Computed values

1. triclinic TmSc3(BO3)4 (P-1, no. 2): r2SCAN energy above the hull (EAH) 10 meV/atom, volumetric mass density 4.33 g cm⁻³
2. monoclinic Na3SbO4 (P2/c, no. 13), mobile electrons: HSE06 with spin–orbit coupling Seebeck coefficient at 900 K and a carrier concentration of 1e+18 cm⁻³ -520 μV/K, Seebeck coefficient at 900 K and a carrier concentration of 1e+19 cm⁻³ -324 μV/K, Seebeck coefficient at 900 K and a carrier concentration of 1e+20 cm⁻³ -145 μV/K
3. monoclinic CdSnGe2O6 (C2/c, no. 15), (001) surface, 10.5 Å thin film: HSE12s surface ionisation energy 6.24 eV
4. tetragonal La2Mg (I4/mmm, no. 139): r2SCAN elastic constant C11 48.3 GPa, elastic constant C12 17.3 GPa, elastic constant C13 24.5 GPa, elastic constant C33 37.1 GPa, elastic constant C44 33.0 GPa, elastic constant C66 26.5 GPa
5. monoclinic MnAl2I2Br6 (C2/m, no. 12): r2SCAN+U+rVV10 magnetic moment 0.00 μB per atom
6. monoclinic PbEu(OH)2Br2 (Cm, no. 8): r2SCAN magnetization 0.53 T
7. amorphous 32Ga2O3-24.2In2O3-23.4GeO2-20.3SnO2 (mol%): r2SCAN+rVV10 (remark: a learned potential made the glass) gravimetric density 5.922 g cm⁻³, Young's modulus (Y) 107 GPa, average cation CN 5.16, average bond length 2.001 Å, formation energy relative to the pure elements -1.86 eV per atom
8. orthorhombic Sc2MnNiGa4 (Amm2, no. 38): r2SCAN n(Ga 4s) per atom summed over filled states 1.1, barycentre of the filled part of the Ga 4s band referenced to the Fermi energy -6.87 eV, n(Ga 4p) per atom summed over filled states 2.5, barycentre of the filled part of the Ga 4p band referenced to the Fermi energy -3.17 eV